Simulation summary

- tetragonal Pt₂Si: BLYP unit cell volume 100.7 Å³, number of formula units Z 2
- LiMnO₂ in Cm, no. 8: r2SCAN+U+rVV10 unit cell volume 79.28 Å³, number of formula units Z 2
- SrAl₂O₄ in P2₁, no. 4: r2SCAN meta-GGA unit cell volume (28 atoms) 383.3 Å³
- ordered Ga₀.₂₅Al₀.₇₅Sb in Pm, no. 6: DFT-LDA unit cell volume (8 atoms) 225.8 Å³, volume per atom 28.22 Å³
- KAg₂PS₄ in I-42m, no. 121: optB86b-vdW unit cell volume 355.8 Å³, number of formula units Z 2, volume per atom 22.24 Å³
- wurtzite GaAs in P6₃mc, no. 186: GFN1-xTB (tight binding) unit cell volume (4 atoms) 96.31 Å³
- CrGeON in P4/nmm, no. 129: r2SCAN+rVV10 unit cell volume 104.2 Å³, number of atoms in the cell 8, volume per atom 13.02 Å³
- TaNbC2 in P4/mmm: GGA-PBEsol unit cell volume 43.86 Å³, number of formula units Z 1, volume per atom 10.96 Å³
- MgAuF3 in Pm-3m: GGA-PBEsol unit cell volume 60.69 Å³, number of atoms in the cell 5
- chalcopyrite CuGaSe2 in I-42d: MS2 unit cell volume (16 atoms) 346.7 Å³
- Cd₂TeS in P4/mmm, no. 123: r2SCAN meta-GGA unit cell volume 97.98 Å³, number of formula units Z 1
- PbGeSeO₆ in P312, no. 149: DFT-LDA unit cell volume (9 atoms) 112.5 Å³
- CsCl-type MgRh: r2SCAN meta-GGA unit cell volume (2 atoms) 29.46 Å³
- cubic GaP: HSEsol unit cell volume 159.5 Å³, number of formula units Z 4
- Mo₂AlC in R3m, no. 160: MACE-MPA-0 (machine-learned potential) unit cell volume (hexagonal axes) 159.6 Å³, number of atoms in the cell 12, volume per atom 13.30 Å³
- RbZnSb in F-43m, no. 216: r2SCAN meta-GGA unit cell volume (Z = 4) 371.3 Å³